DFT results

## MoZrTiN3 in I4mm, in the unit cell of HfZrTiN3
GGA-PBEsol results
near-Fermi-level density of states (DOS, window half-width ≈ 0.2 eV): 0.500 states/eV per atom

## TaCo2Al in P4/mmm
SevenNet-0 (machine-learned potential) results
V/N: 13.0 A^3/atom

## ScCu3Se3 in R-3, at 15 GPa
GGA-PBEsol results
directionally averaged hole effective mass (harmonic mean): 0.284 mₑ

## Hf2Re in I4/mmm, (001) surface
GGA-PBE results
surface energy σ: 1.29 J/m²

## Zn3MnSe4 in P-43m
r²SCAN+rVV10 results
calculated Eg (direct): 1.84 eV

## TaWS4 in Pmm2
rev-vdW-DF2 results
calculated density: 6.74 g/cc
decomposition energy ΔEd (compound minus competing phases): 37 meV atom⁻¹
D(EF): 0.42 per eV per atom

## In2Ga4O9 in P-3c1
r²SCAN results
V/N: 10.6 A^3/atom

## Al2Ti2O7 in Cm
r²SCAN results
V/N: 10.5 A^3/atom

## KBe4SbO7 in P63mc
r²SCAN results
calculated density: 4.41 g/cc
decomposition energy ΔEd (compound minus competing phases): -22 meV atom⁻¹
cohesive energy of the solid: 5.50 eV per atom

## Au2Ni3Sn2 in C2/m
PET-OMat-S (machine-learned potential) results
lowest zone-center optical phonon frequency (negative if imaginary): 49.77 cm^-1

## Cu3Mn2O4F2 in C2/m
r²SCAN+rVV10 results
total magnetic moment per atom: 0.64 μB per atom

## Pb3(CO3)2F2 in C2
r²SCAN+rVV10 results
calculated difference between the minimum direct gap and the fundamental band gap of the freestanding monolayer: 0.00 eV
ionisation energy of a free-standing layer: 5.56 eV
vacuum potential step across an isolated monolayer: 0.00 eV
calculated band gap increase from bulk to freestanding monolayer: 0.29 eV
net magnetic moment per unit area of a freestanding monolayer: 0 μB per nm²

## HgCdSiTe4 in Pc
r²SCAN+rVV10 results
calculated density: 6.26 g/cc
decomposition energy ΔEd (compound minus competing phases): 0 meV atom⁻¹
cohesive energy of the solid: 2.65 eV per atom

## Sr3MnAlO6 in C2/c
PBE+U results
maximum spin magnetic moment on a single atom: 3.790 μB

## GaN
PBE+D3(BJ) results
lowest zone-center optical phonon frequency (negative if imaginary): 136.7 cm^-1
mean electronic dielectric constant ε∞: 5.853
mean long-wavelength refractive index: 2.419
experiment: electronic permittivity 5.35 (hexagonal, 298 K), refractive index 2.5 (wurtzite, 298 K, near band gap energy)

## GaScAl2N4 in R-3m
PET-MAD-S 1.6 (machine-learned potential) results
modulus of rigidity (Hill average): 172.5 GPa
Young's modulus (Voigt–Reuss–Hill average): 417.4 GPa
stiffness matrix element C11: 513.1 GPa
stiffness matrix element C12: 131.9 GPa
stiffness matrix element C13: 76.07 GPa
stiffness matrix element C33: 564.5 GPa

## Ba2PdHg in Fm-3m
linear response in PBEsol results
electron-phonon mass enhancement parameter λ: 0.67

## CsInBr2 in Pmm2
r²SCAN+rVV10 results
V/N: 35.5 A^3/atom

## HfPbO4 in P-4m2, on the lattice of HfZrO4
GGA-PBE results
remark: doubtful
static εr: 44.7

## LaScO3 in C2/m
SevenNet-l3i5 (machine-learned potential) results
heat of formation: -3.48 eV per atom

## Al2PBr3 in P21/m
r²SCAN+rVV10 results
frequency of the highest optical mode at q = 0 neglecting LO–TO splitting: 529 cm^-1
position of the strongest Raman peak between 120 and 400 cm⁻¹: 144 cm^-1
Raman scattering efficiency of the strongest peak in the 120–400 cm⁻¹ range: 358.2 10⁻⁹ per cm and steradian
combined scattering efficiency of all Raman peaks from 120 to 400 cm⁻¹ (longitudinal optical phonons omitted): 769.1 10⁻⁹ per cm and steradian
integrated intensity of the strongest Raman peak between 120 and 400 cm⁻¹ relative to the whole spectrum: 30 %

## vacancy-ordered double perovskite Cs2TeI6, under 1 GPa
GGA-PBEsol results
calculated Eg^dir: 1.397 eV

## MgZnTi2O6 in R3
r²SCAN results
calculated density: 4.57 g/cc
decomposition energy ΔEd (compound minus competing phases): 29 meV atom⁻¹
cohesive energy of the solid: 5.88 eV per atom

## BAlN2 in P3m1
GGA-PBEsol results
heat of formation: -1.07 eV per atom

## TiSb in P6/mmm
r²SCAN results
r2SCAN square-wire resistivity ρ (w = 8 nm, T = 300 K): 51.3 micro-ohm cm

## Mn2Fe2AuZn in P4/nmm
r²SCAN results
calculated density: 9.60 g/cc
decomposition energy ΔEd (compound minus competing phases): 103 meV atom⁻¹
cohesive energy of the solid: 3.53 eV per atom
D(EF): 0.39 per eV per atom

## (PO2I2)(P2I5) in P1
optB86b-vdW results
calculated density: 3.78 g/cc

## rock-salt SrS
LDA results
conduction-band effective mass: 0.40 mₑ

## W3Ni in Pm-3m
GGA-PBE results
heat of formation: 0.18 eV per atom

## libethenite (Cu2(PO4)(OH))
r²SCAN results
site magnetic moment (max.): 0.70 μB
spontaneous magnetization: 0.00 T
lowest energy among non-FM spin configurations, referenced to FM: -21 meV per magnetic atom

## Ti4InC2S in P-6m2
r²SCAN results
V/N: 13.8 A^3/atom

## LiBaBi2Br in P4/nmm
r²SCAN+rVV10, for the best-conducting or the mean polarisation results
ħω_p of the lowest plasmon (most conductive polarisation or polarisation average): 10.76 eV